* Al2ZnPt2PdZr3 (space group Amm2, no. 38): DFT-r2SCAN shear modulus 47.7 GPa, Young's modulus 130 GPa, Poisson ratio 0.36, density 9.34 g/cm³, hydrostatic bulk modulus 156 GPa, universal anisotropy index 5.1
* Y2MgPdO6 (yttrium magnesium palladium oxide) (space group P21/c, no. 14): DFT-r2SCAN r2SCAN gap without the coupling 2.14 eV
* C2/m Al2O3(100) on P4/nmm NdSF(001): r2SCAN+rVV10 work of separation 0.33 J/m², shortest distance across 3.04 Å, interface dipole 0.29 eV
* LiMgVO4 (space group Cmcm): DFT-r2SCAN net magnetic moment 0.00 μB per atom